Simulation summary

zirconium molybdate (ZrMo<sub>2</sub>O<sub>8</sub>) (C2/m, No. 12), point defect H<sub>i</sub> / DFT-HSE06 (remark: further charges may be stable) / emission FWHM at room temperature for hole capture in charge state 0: 0.82 eV
columbite-type magnesium metavanadate (Pbcn, No. 60), point defect Si<sub>V</sub> / r2SCAN with HSE06 band edges (remark: further charges may be stable) / luminescence band width at room temperature for capture of an electron by the defect with charge 0: 0.63 eV